At the r2SCAN+U level, Na$_{2}$NiIO$_{6}$ (No. 1) shows a unit cell volume of 119.7 Å³, a number of formula units Z of 1 and a volume per atom of 11.97 Å³. At the DFT-r2SCAN level, CaGe$_{2}$Bi$_{2}$ (No. 11) shows a unit cell volume of 1203 Å³ and a number of formula units Z of 8. According to DFT-r2SCAN, K$_{2}$NaGaAs$_{2}$ (No. 72) has a unit cell volume (24 atoms) of 656.2 Å³. At the DFT-PBEsol level, NiAuAg2 (R3m) shows a unit cell volume (hexagonal axes, Z = 3) of 182.8 Å³. At the r2SCAN+rVV10 level, CrRuO5 (P-1) shows a unit cell volume (14 atoms) of 183.4 Å³. According to DFT-r2SCAN, LaAgF$_{4}$ (No. 123) has a unit cell volume of 95.58 Å³ and a number of atoms in the cell of 6. According to optB88-vdW, TiTaVNbO8 (Pmm2) has a unit cell volume of 219.0 Å³, a number of formula units Z of 1 and a volume per atom of 18.25 Å³. According to r2SCAN+rVV10, MnCu$_{4}$Te$_{2}$ (No. 166) has a unit cell volume (hexagonal axes) of 374.0 Å³, a number of formula units Z of 3 and a volume per atom of 17.81 Å³.